Calculated properties

Calculations on Li3AsO4 (Pmn21) with r2SCANh yield a unit cell volume (16 atoms) of 164.3 Å³. With PBEsol, we obtain for Cu2Se4SnSr (I-42m) a unit cell volume of 387.3 Å³, a number of formula units Z of 2 and a volume per atom of 24.20 Å³.